Task: estimate the r2SCAN result for K$_{2}$BeSi$_{4}$O$_{10}$ in P2$_{1}$/c, #14.
Answer: electron density-of-states effective mass 0.53 m_0, CB effective density of states at 300 K 9.6e+18 per cm³, energy distance from the lowest conduction band to the next 0.65 eV, hole effective mass 23 m_0, m*$_{DOS}$,h 19 m_0 and hole effective density of states (Nv) at 300 K 2e+21 per cm³

Task: estimate the HSE06 result for K3AsSe4 in Pnma.
Answer: computed E$_{g}$^dir 2.23 eV and computed fundamental gap including spin–orbit effects 2.22 eV

Q: What does r²SCAN+rVV10 give for a cubic BeSe(100)/kesterite-type Cu$_{2}$ZnSnS$_{4}$(001) stack, coincidence cell 3?
A: The work of interfacial separation is 1.70 J m⁻² and the shortest nearest-neighbour distance across the interface is 2.04 angstrom.

Task: estimate the r2SCAN result for SrCaPt$_{2}$Zn in Imm2, #44.
Answer: reflectivity for light of wavelength 450 nm 41 %, reflectivity for light of wavelength 550 nm 43 %, reflectivity for light of wavelength 633 nm 43 % and reflectivity for light of wavelength 650 nm 45 %

Q: What does HSE06 give for CuZn(SO$_{4}$)$_{2}$ in P2$_{1}$/c, #14?
A: The largest absolute integrated magnetization in any Cu atomic sphere is 0.79 Bohr magnetons.

In experiments on YTaO4 (M' monoclinic, P2/c), the density is 7.55 g/cm³ (lightly doped phosphor).
Q: What does r2SCAN give for M'-yttrium orthotantalate?
A: The mass per unit volume is 7.53 g/cc, the energy relative to competing phases is -67 meV per atom and the cohesive energy is 7.47 eV per atom.

Task: estimate the r2SCAN result for NASICON NTP.
Answer: electronic dielectric constant 3.52, ε$_{ion}$ 10.1, n 1.88, birefringence 0.015, reflectance R (hν < E$_{g}$) 0.093 and α$_{el}$ 24.9 Å³ per formula unit

Q: What does r²SCAN+rVV10 give for K$_{3}$ScU$_{2}$Se$_{6}$ in C2/m, #12?
A: The b-axis electron effective mass is 0.25 m_0, the effective mass of electrons along the crystallographic a axis is 0.26 m_0 and the out-of-plane (⊥ ab) electron effective mass m* is 0.88 m_0.

Task: estimate the r²SCAN+rVV10 result for Ba$_{2}$SnTe$_{2}$Se$_{2}$(010) in P2$_{1}$/m, #11 (Se termination above Ba$_{2}$SnTe$_{2}$).
Answer: mean in-plane tensile surface stress 0.0 N/m

Task: estimate the r2SCAN result for β-aluminium titanate in Cmcm, #63 (-1.2% uniaxial strain along [010]).
Answer: static dielectric constant 14

Q: What does r2SCAN give for MoSi2-type OsAl$_{2}$?
A: The modulus of rigidity (G) is 157 GPa, the Young's modulus E is 376 GPa, the Poisson ratio (ν) is 0.20, the mass per unit volume is 9.79 g/cc, the hydrostatic bulk modulus is 206 GPa and the A$_{U}$ is 0.33.

Q: What does r2SCAN give for Zr$_{2}$Co$_{2}$Pd in P4/mbm, #127?
A: The first-neighbor distance r(Co–Co) is 2.35 angstrom, the Zr–Co nearest-neighbor distance is 2.58 angstrom and the Co–Pd nearest-neighbor distance is 2.79 angstrom.

Q: What does r²SCAN with HSE06 band edges give for interstitial H in PoO2 in Fm-3m (in the growth that favours it most)?
A: The ΔH$_{f}$ (E$_{F}$ = E$_{VBM}$ + E$_{g}$/2) is 0.26 eV.

Q: What does TPSSh give for Cs2LaBiSe4 in P2/m?
A: The computed energy band gap is 2.3 eV.

Task: estimate the r²SCAN+DMFT at 600 K with a fixed double counting, paramagnetic, from the conductivity under 0.5 eV result for FeNiB$_{2}$ in P2$_{1}$/m, #11 (double counting: fixed, bands: r2scan, kelvin: 600, wavelength: 5000).
Answer: DMFT plasma frequency from the optical conductivity below 0.5 eV 3.26 eV

Q: What does PBEsol + SOC give for Zr$_{5}$CSb$_{3}$ in P6$_{3}$/mcm, #193?
A: The superconducting gap Δ is 0.48 meV, the relative width of the superconducting gap distribution is 46 %, the superconducting London penetration depth is 120 nm, the SC coherence length (ξ) is 60 nm, the phonon-enhanced Sommerfeld coefficient is 24 mJ/(K² mol of formula units) and the spin-summed Fermi-level DOS is 0.70 per eV per atom.

Task: estimate the r2SCAN result for a neutral Ga vacancy in MgAuGa in P$\bar{6}$2m, #189 (Ga-rich).
Answer: defect formation energy 1.0 eV

Task: estimate the r²SCAN+rVV10 result for a hexagonal Cd(10$\bar{1}$0)/monoclinic TiS$_{3}$(001) stack.
Answer: shortest nearest-neighbour distance across the interface 3.00 angstrom and interface dipole Δ -0.90 eV

Task: estimate the r2SCAN result for K$_{3}$Cr$_{2}$NpS$_{6}$ in C2/m, #12.
Answer: formation energy -1.4 eV per atom

Q: What does r²SCAN+rVV10 give for EuYAgTe$_{3}$ in Cmcm, #63?
A: The electron density-of-states effective mass is 0.77 m_0, the CB effective density of states at 300 K is 1.7e+19 per cm³, the spacing of the two lowest conduction bands in the spin channel of the CBM is 0.11 eV, the ΔE from CBM to opposite-spin CBM is 0.06 eV, the hole effective mass is 34 m_0 and the m*$_{DOS}$,h is 14 m_0.

Task: estimate the HSE06 result for Na2MoBr6 in R-3.
Answer: highest spin moment of any atom 1.663 Bohr magnetons

Q: What does r2SCAN give for Ba2ZrSnO6 in Fm-3m?
A: The ω$_{LO}$,max is 703 cm^-1.

Task: estimate the r2SCAN result for BaMg$_{6}$Si$_{2}$(112) in P4/mmm, #123.
Answer: vacuum work function 3.7 eV

Q: What does r²SCAN+rVV10 and r²SCAN give for SrAg$_{2}$Te$_{2}$ in P$\bar{3}$m1, #164?
A: The effective LO phonon energy ħω_LO is 18 meV.